First-principles data

Compound	Space group	Functional	NN Cr–Si separation [Å]	NN Cr–Al separation [Å]
CrAlSi	Fdd2	r²SCAN	2.48	2.49